{"compound": "LiRhS2", "space_group": "P-3m1", "method": "r²SCAN", "CBM effective mass [m_e]": 0.60}
{"compound": "Y₂OTe₂", "space_group": "C2/m", "method": "r²SCAN+rVV10", "CBM effective mass [m_e]": 0.33}
{"compound": "C₂₀H₁₈N₂O₆", "space_group": "P-1", "method": "r²SCAN+rVV10", "CBM effective mass [m_e]": 2.60}
{"compound": "Rb₄HIBr₂", "space_group": "P2/m", "method": "GGA-PBEsol", "remark": "doubtful", "CBM effective mass [m_e]": 1.04}
{"compound": "Li2SrRu2O7", "space_group": "I4/mmm", "method": "r²SCAN", "CBM effective mass [m_e]": 0.26}
{"compound": "Fr₂RbAmCl₆", "space_group": "Fm-3m", "method": "r²SCAN+rVV10", "CBM effective mass [m_e]": 22.00}
{"compound": "C₆H₁₈SSi₂", "space_group": "C2/c", "system": "at 8 GPa", "method": "HSE06+D3", "CBM effective mass [m_e]": 0.60}
{"compound": "AuAlSiO₄", "space_group": "I-4", "method": "GGA-PBEsol", "CBM effective mass [m_e]": 0.44}
{"compound": "AlVO4", "space_group": "Cmcm", "method": "HSE", "CBM effective mass [m_e]": 2.26}
{"compound": "PmZn₃P₃", "space_group": "P6₃/mmc", "method": "r²SCAN", "CBM effective mass [m_e]": 0.47}
{"compound": "Mg₃BN₃", "space_group": "P4/mmm", "method": "mBJ", "CBM effective mass [m_e]": 0.37}
{"compound": "Rb₃Ac₂ScS₆", "space_group": "C2/m", "method": "r²SCAN+rVV10", "CBM effective mass [m_e]": 0.72}